First-principles data

Sn2ZnCa3 (Pnma, no. 62), 119Sn Mössbauer effect / r2SCAN / ⟨δ⟩ relative to CaSnO3 or SnO2: 1.88 mm/s
LiV3O12Te2 (P-1, no. 2) / r2SCAN / hole effective mass along [101]: 1.0 mₑ / hole effective mass at 25° from [1−1−1]: 4.7 mₑ / effective hole mass at 13 degrees from the direction perpendicular to the a–c plane: 7.0 mₑ
ZrMgLi2O4 (I-4m2, no. 119) / G0W0@r2SCAN, with spin-orbit coupling where it matters, at 300 K / valence-band density of states mass from G₀W₀: 3.39 mₑ
Si2ON2 (Cmc21), P on N's site / DD-RSH-CAM (remark: further charges may be stable) / emission FWHM at 300 K for electron capture in charge state +1: 0.73 eV
AsCu3 (Pm-3m, no. 221) / WC (remark: doubtful) / mean Fermi speed: 9.271 10⁵ m/s
Sr2GeAsN (P2_1/m, no. 11) / r2SCAN / average on-site harmonic force constant for strontium: 85 N/m / average on-site harmonic force constant for germanium: 201 N/m / average on-site harmonic force constant for arsenic: 78 N/m / average on-site harmonic force constant for nitrogen: 155 N/m
VCa2BaF8 (P2/m, no. 10) / r2SCAN+U / closest V–F contact distance: 2.13 Å / closest Ca–F contact distance: 2.28 Å / closest Ba–F contact distance: 2.54 Å
Y4CTe2Se (P2/m) / HSE06 / computed E_gap: 0.00 eV
CeGeAsO6 (P312, no. 149) / r2SCAN / ρ_calc: 5.84 g/cm3 / energy relative to competing phases: 35 meV atom⁻¹ / crystal binding energy relative to isolated atoms: 5.36 eV atom⁻¹
diiodine tetroxide (P2_1/c, no. 14) / r2SCAN+rVV10 / E_above_hull: 13 meV atom⁻¹ / crystal binding energy relative to isolated atoms: 2.64 eV atom⁻¹ / ρ_calc: 5.56 g/cm3 / ΔE_f with SOC: -0.246 eV atom⁻¹ [observed: density = 4.97 g/cm³]
YPt6Sb (P4/mmm) / r2SCAN / plasma frequency: 2.75 eV / v_F,rms: 3.58 ×10⁵ m/s / product of electrical resistivity ρ and carrier mean free path λ: 28.5 ×10⁻¹⁶ Ω m² / smallest principal plasma frequency: 2.73 eV / max. plasma freq.: 2.80 eV / ρ × λ (best axis): 28.0 ×10⁻¹⁶ Ω m²
AgSrTeBr (P4/nmm, no. 129) / PBEsol+D3(BJ) / electron effective mass m*: 0.31 mₑ
C14H14Br2N6O (P-1, no. 2) / r2SCAN+rVV10 / E_above_hull: 280 meV atom⁻¹ / crystal binding energy relative to isolated atoms: 4.81 eV atom⁻¹ / ρ_calc: 1.86 g/cm3
Al5Zn (P6_3/mmc, no. 194) / r2SCAN, for the best-conducting or the mean polarisation / ħω_p of the lowest plasmon (most conductive polarisation or polarisation average): 15.75 eV
P2/c Lu2WO6(101) on P4/mbm KAlF4(001) / r2SCAN+rVV10 with HSE06 band edges / VBM of Lu2WO6 relative to KAlF4: 0.0226 eV / CBM of Lu2WO6 relative to KAlF4: -4.93 eV
Ga3MnZr4 (Pmm2, no. 25) / r2SCAN / ρλ along the worst axis: 235 ×10⁻¹⁶ Ω m²